Computed values

With hybrid DFT (HSE06), we obtain for TlIn₂WF₈ (C2/m, monoclinic) a max. abs. magnetic moment per W atom (within atomic spheres) of 0.91 μB. Calculations on LaYCo (Immm, orthorhombic) with PET-OMat-S (machine-learned potential) yield a frequency of the lowest Γ-point optical mode (negative values denote imaginary frequencies) of 38.50 cm⁻¹. Calculations on ZnCm₂(SO₄)₂(TeO₃)₂ (P-1, triclinic) with DFT (r2SCAN) yield an electron effective mass at 2° from [11−1] of 3.5 m_e and a conduction-band effective mass at 21° from the a axis of 14 m_e. Calculations on Ti2NbSi3 (P-6m2) with DFT-PBEsol yield a frequency of the lowest Γ-point optical mode (negative values denote imaginary frequencies) of 109.9 cm⁻¹. With DFT (r2SCAN), we obtain for Ba₂In₃GaAl₄ (P-4m2, tetragonal) a mean imaginary dielectric constant ε₂ due to interband transitions at wavelengths of 800 to 2500 nm of 24. With DFT (r2SCAN), we obtain for the (021) surface of Nb₃C (Pmmn, orthorhombic) a surface energy per unit area of 2.54 J/m². Calculations on Co as a dilute alloying solute in Ti₅Al₂C₃ (R-3m, rhombohedral) with DFT (r2SCAN) (remark: it replaces Al; with a chemical potential of -0.78 eV for the replaced atom) yield a solution energy referenced to the solute's elemental chemical potential of 1.10 eV. Calculations on LaNiZnN (P4/nmm) with DFT (r2SCAN) yield an abs(CQ) for Ni of 4.96 MHz, a highest-frequency Ni NQR line of 2.48 MHz, a Vzz(Zn) of 2.50 ×10²¹ V/m², a zinc electric field gradient (EFG) asymmetry parameter of 0.00, an abs(CQ) for Zn of 7.37 MHz and a highest-frequency Zn NQR line of 2.21 MHz. Calculations on Cs2ThBr2Cl4 (C2/m) with r2SCAN+rVV10 yield an electron effective mass along [001] of 27 m_e. Calculations on H-Si-N glass (34 at.% Si and 32 at.% N, balance H, ρ = 2.326 g/cm³) with r2SCAN+rVV10 (remark: a learned potential made the glass) yield a Young modulus of 114.293 GPa, an average bond length d_avg of 1.758 Å, a ΔE_form of -0.607 eV atom⁻¹ and a pressure P of 2.841 GPa. Calculations on Sr₄Ag₂O (I4/mmm, tetragonal) with DFT (r2SCAN) yield a luminous transmittance of a 10 nm thick film of 65 %, a hyperbolic bandwidth of 0.00 eV and a mean imaginary dielectric constant ε₂ due to interband transitions at wavelengths of 800 to 2500 nm of 23. Calculations on Zr3Ti2Ga3 (P63/mcm) with DFT (r2SCAN) (remark: the magnetic order is undecided) yield a magnetic moment of 0.22 Bohr magnetons per atom. Calculations on Pt₂PbGa₂ (P6₃/mmc, hexagonal) (fixed Pt₂PbSi₂ cell) with BEEF-vdW yield an electronic DOS in a window of about ±0.2 eV centered on the Fermi energy of 0.363 states/eV per atom. Calculations on Hᵢ in ordered Zr₀.₇₅Ti₀.₂₅O₂ (I-42m, tetragonal) (growth conditions most conducive to defect formation) with r2SCAN with HSE06 band edges yield a defect formation energy E^f for a mid-gap Fermi level of 0.81 eV. With r2SCAN+rVV10 with HSE06 band edges, we obtain for a Ti₃Al (0001) contact to InGaP₂ (100) [zincblende (110)] (remark: this method failed a lab check: a barrier's change between two metals on one substrate) an n-type barrier height of 0.65 eV and a p-type barrier height of 1.13 eV. With DFT (LDA), we obtain for B₄PAs₂Sb (R3m, rhombohedral) a mh* (harmonic average over directions) of 0.284 m_e.